{"compound": "RuPd2Pt2", "space_group": "R-3m", "method": "DFT-r2SCAN", "D(EF) [per eV per atom]": 1.45}
{"compound": "ZrSiS", "space_group": "No. 129", "method": "DFT-r2SCAN", "D(EF) [per eV per atom]": 0.12}
{"compound": "TmPtIn", "space_group": "No. 189", "method": "DFT-r2SCAN", "D(EF) [per eV per atom]": 0.73}
{"compound": "Zr6N5", "space_group": "No. 12", "method": "DFT-r2SCAN", "D(EF) [per eV per atom]": 0.38}
{"compound": "V2CoPt2", "space_group": "No. 12", "method": "DFT-r2SCAN", "D(EF) [per eV per atom]": 0.68}
{"compound": "Mg4PdCu3", "space_group": "P4/mmm", "method": "DFT-r2SCAN", "D(EF) [per eV per atom]": 0.30}
{"compound": "SrFePdAl5", "space_group": "Imm2", "method": "DFT-r2SCAN", "D(EF) [per eV per atom]": 0.34}
{"compound": "La2MgCo", "space_group": "No. 12", "method": "DFT-r2SCAN", "D(EF) [per eV per atom]": 0.79}
{"compound": "PtZn5", "space_group": "No. 12", "method": "DFT-r2SCAN", "D(EF) [per eV per atom]": 0.22}
{"compound": "CsPd2Hg", "space_group": "No. 166", "method": "DFT-r2SCAN", "D(EF) [per eV per atom]": 0.28}
{"compound": "ZrNbGeC", "space_group": "No. 164", "method": "DFT-r2SCAN", "D(EF) [per eV per atom]": 0.36}
{"compound": "Ba3Pd4Ge4", "space_group": "No. 71", "method": "DFT-r2SCAN", "D(EF) [per eV per atom]": 0.51}
{"compound": "U4CoGa12", "space_group": "No. 229", "method": "DFT-r2SCAN", "D(EF) [per eV per atom]": 0.27}
{"compound": "TaNiAu2", "space_group": "No. 99", "method": "DFT-r2SCAN", "D(EF) [per eV per atom]": 0.61}
{"compound": "La2GaSb4", "space_group": "P-4m2", "method": "r2SCAN+rVV10", "D(EF) [per eV per atom]": 0.27}
{"compound": "TiFePtGa", "space_group": "No. 216", "method": "DFT-r2SCAN", "D(EF) [per eV per atom]": 0.33}